DFT results

formula; symmetry; method; mean Bader charge (Eu) [e]; mean Bader charge (Al) [e]; mean Bader charge (As) [e]
monoclinic Eu3Al2As4; C2/c; r2SCAN+rVV10; 1.36; 2.00; -2.02